r2SCAN+rVV10 gives Ta2VBi (P-3m1) a unit-cell volume (76 atoms) of 1569 Å³.
DFT (r2SCAN) predicts that NbMnGaC (P-6m2, no. 187) (remark: doubtful) has a cell volume of 106.2 Å³ and a number of formula units Z of 2.
DFT (PBEsol) gives MgCuAl4 (C2/m) a unit cell volume of 192.4 Å³ and a number of atoms in the cell of 12.
DFT (r2SCAN) gives BiCd2GaO6 (R3, no. 146) a volume of the unit cell (hexagonal axes, Z = 3) of 383.7 Å³ and a volume per atom of 12.79 Å³.
DFT (PBEsol) predicts that SrAg2Si2 (I4/mmm, no. 139) has a volume of the conventional unit cell of 195.6 Å³ and a number of atoms in the cell of 10.
hybrid DFT (HSE06) gives Pt2Co3 (R-3m, no. 166) a unit-cell volume (hexagonal axes) of 205.3 Å³ and a number of atoms in the cell of 15.
DFT (r2SCAN) gives Rh3Pt4As8P6 (P21/c, no. 14) a volume of the conventional unit cell of 703.5 Å³, a number of atoms in the cell of 42 and a volume per atom of 16.75 Å³.
r2SCAN+rVV10 gives La3MnSe6 (Cmc21, no. 36) a cell volume V of 1165 Å³, a number of formula units Z of 4 and a volume per atom of 29.12 Å³.
SevenNet-l3i5 (machine-learned potential) gives HfZr2N4 (Cm, no. 8) a unit-cell volume of 191.6 Å³ and a number of formula units Z of 2.
PET-OMAD-S (machine-learned potential) predicts that Hf2Ru (P4/mmm, no. 123) has a volume of the unit cell (Z = 2) of 108.8 Å³.
DFT (r2SCAN) gives LuGa(BO3)2 (R-3, no. 148) a volume of the conventional unit cell (hexagonal axes, Z = 3) of 295.5 Å³.
hybrid DFT (HSE06) gives NaSi6 (Cmcm, no. 63) a unit cell volume of 530.4 Å³ and a number of atoms in the cell of 28.
DFT (LDA) predicts that HgCd4STe4 (R3m, no. 160) has a unit cell volume (hexagonal axes) of 950.3 Å³ and a number of atoms in the cell of 30.
DFT (r2SCAN) gives Na3(SeO3)F (R3m, no. 160) a volume of the unit cell (hexagonal axes) of 316.3 Å³, a number of atoms in the cell of 24 and a volume per atom of 13.18 Å³.
DFT (r2SCAN) predicts that CsKLiGaF6 (P4/nmm, no. 129) has a unit-cell volume (Z = 2) of 288.8 Å³.
r2SCAN+rVV10 gives La4IrSe3 (R-3m, no. 166) a unit cell volume (hexagonal axes, Z = 3) of 671.5 Å³ and a volume per atom of 27.98 Å³.